Calculated properties

Q: What does r2SCAN meta-GGA give for CoNi2Sn4 (C2/m)?
A: The DOS(EF) is 0.50 per eV per atom.

Q: What does r²SCAN+rVV10 give for CsPuSeF2 (Cmcm)?
A: The DOS(EF) is 0.032 per eV per atom.

Task: estimate the r2SCAN meta-GGA result for the Zr-Rh-Al compound Zr6Rh7Al16 (#225).
Answer: DOS(EF) 0.49 per eV per atom

Q: What does r2SCAN meta-GGA give for Ti2ZnC MAX phase?
A: The DOS(EF) is 0.51 per eV per atom.

Task: estimate the r2SCAN meta-GGA result for the Mg-Pt-Ga compound Mg2PtGa (#194).
Answer: DOS(EF) 0.26 per eV per atom

Q: What does r2SCAN meta-GGA give for niobium vanadium boride (Nb4VB6) (#65)?
A: The DOS(EF) is 0.32 per eV per atom.

Task: estimate the r²SCAN+U result for Sr3CeFe2O9 (P-3m1).
Answer: DOS(EF) 0.069 per eV per atom

Task: estimate the r2SCAN meta-GGA result for the Ti-Pd-Cu compound Ti8PdCu3 (#123).
Answer: DOS(EF) 0.42 per eV per atom

Q: What does r2SCAN meta-GGA give for the La-Co-Rh compound La4CoRh (#12)?
A: The DOS(EF) is 0.92 per eV per atom.

Q: What does r2SCAN meta-GGA give for the La-Sc-Ga-Al compound LaScGaAl (#216)?
A: The DOS(EF) is 0.41 per eV per atom.

Task: estimate the r2SCAN meta-GGA result for the Ti-Fe-In compound Ti4Fe2In5 (#10).
Answer: DOS(EF) 0.51 per eV per atom

Task: estimate the r2SCAN meta-GGA result for palladium bismuth antimonide (Pd3Bi2Sb2) (#12).
Answer: DOS(EF) 0.40 per eV per atom

Q: What does r2SCAN meta-GGA give for the V-Ru compound V3Ru (#63)?
A: The DOS(EF) is 0.48 per eV per atom.

Task: estimate the r2SCAN meta-GGA result for NiSi2P3 (Imm2).
Answer: DOS(EF) 0.21 per eV per atom

Task: estimate the r2SCAN meta-GGA result for magnesium palladium telluride (MgPdTe) (#62).
Answer: DOS(EF) 0.021 per eV per atom

Q: What does r2SCAN meta-GGA give for the Hf-Co-Pd compound Hf8Co3Pd (#21)?
A: The DOS(EF) is 0.62 per eV per atom.

Task: estimate the r2SCAN meta-GGA result for the Nd-Ag-In compound NdAg2In (#225).
Answer: DOS(EF) 0.32 per eV per atom

Task: estimate the r2SCAN meta-GGA result for CaNiRh (Imma).
Answer: DOS(EF) 0.60 per eV per atom

Task: estimate the r2SCAN meta-GGA result for Ti4IrN2 (Cmcm).
Answer: DOS(EF) 0.39 per eV per atom

Task: estimate the r2SCAN meta-GGA result for MnPd8Zn2 (Immm).
Answer: DOS(EF) 0.51 per eV per atom

Q: What does r²SCAN+rVV10 give for lanthanum platinum telluride (La4PtTe3) (#65)?
A: The DOS(EF) is 0.65 per eV per atom.

Q: What does r2SCAN meta-GGA give for the Y-Mg-Zn compound Y3Mg3Zn8 (#71)?
A: The DOS(EF) is 0.49 per eV per atom.

Task: estimate the r2SCAN meta-GGA result for CrMn2Pd9 (P4/mmm).
Answer: DOS(EF) 0.94 per eV per atom

Q: What does r2SCAN meta-GGA give for the Mg-Cu-Ga compound Mg4Cu2Ga5 (#10)?
A: The DOS(EF) is 0.29 per eV per atom.